| Compound | Symmetry | Method | Remark | Result |
|---|---|---|---|---|
| Ni8CuAu | C2/m | HSE06 | doubtful: the cell isn't fully relaxed | unit cell volume (20 atoms) 244.8 Å³ |
| LaAlSi | I41md | PBE | - | cell volume 274.8 Å³; number of formula units Z 4 |
| trigonal LiAlTe₂ (lithium aluminum telluride) | P3m1 | r²SCAN+rVV10 | - | conventional cell volume (4 atoms) 104.9 Å³ |
| cubic Ti₄Ir₇Ge₆ (titanium iridium germanide) | Im3̄m | PBEsol | - | unit cell volume (34 atoms) 508.5 Å³ |
| Cs2TiBrI5 | I4mm | LDA | - | volume of the conventional unit cell (Z = 2) 657.9 Å³; volume per atom 36.55 Å³ |
| orthorhombic CuO (copper oxide) | Cccm | r²SCAN+U | - | volume of the conventional unit cell 235.4 Å³; number of atoms in the cell 24 |
| Mg2CdHgSe4 | I-42m | PBEsol | - | cell volume V 436.2 Å³; number of atoms in the cell 16 |
| hexagonal MnTiZr₆ intermetallic | P6̄m2 | r2SCAN | - | unit-cell volume 173.8 Å³; number of formula units Z 1 |
| orthorhombic GeO₈SiZr₂ | Pmma | HSE06 | - | volume of the conventional unit cell (24 atoms) 255.3 Å³; volume per atom 10.64 Å³ |
| RbH | Pm-3m | r2SCAN | - | unit-cell volume 45.50 Å³; number of formula units Z 1 |
| R-MnO₂ | - | PBE | not the ground state | conventional cell volume (Z = 4) 123.3 Å³ |
| CoNiGe | Pnma | r2SCAN | - | unit cell volume (12 atoms) 137.8 Å³; volume per atom 11.48 Å³ |
| WRu4NiAl2 | R-3m | PET-OMAD-S (machine-learned potential) | - | cell volume (hexagonal axes) 319.3 Å³; number of atoms in the cell 24 |
| monoclinic Al₄B₃GaSb₈ | Cm | PBEsol | - | unit cell volume 791.1 Å³; number of formula units Z 2 |
| AlW4 | I4/m | PBEsol | - | conventional cell volume 154.6 Å³; number of formula units Z 2; volume per atom 15.46 Å³ |
| SrSnZnSb2 | Cmc21 | r2SCAN | - | unit cell volume 598.2 Å³; number of formula units Z 4; volume per atom 29.91 Å³ |
| FeRu2Al3 | Cmmm | r2SCAN | - | volume of the unit cell 158.2 Å³; number of atoms in the cell 12; volume per atom 13.18 Å³ |
| tetragonal Ca₂PdIn intermetallic | P4/mmm | rev-vdW-DF2 | - | unit cell volume (Z = 1) 99.28 Å³ |
| Ba8Ca8Mo7TeF56 | P1 | r²SCAN+U | - | cell volume V (80 atoms) 1214 Å³; volume per atom 15.18 Å³ |
| BaSnZr2O6 | P4/mmm | PBE | - | cell volume V 148.8 Å³; number of formula units Z 1 |
| LiMoSO | R3m | MACE-MPA-0 (machine-learned potential) | - | unit cell volume (hexagonal axes) 179.5 Å³; number of atoms in the cell 12 |
| FeHf14ZrO32 | P1 | r²SCAN0 | - | volume of the conventional unit cell 545.8 Å³; number of formula units Z 1; volume per atom 11.37 Å³ |
| hexagonal Zr₃NbOs₃Si₂ (zirconium niobium osmium silicide) | P6̄2m | r2SCAN | - | unit-cell volume 152.5 Å³; number of atoms in the cell 9 |
| triclinic Hg₂CrO₅ (mercury chromium oxide) | P1̄ | r²SCAN+U | - | unit cell volume (Z = 2) 245.1 Å³ |